When BaSr2In [I4/mmm] is calculated with HISS, the lowest q = 0 optical phonon frequency ν_opt (minus sign if imaginary) is 45.64 cm⁻¹.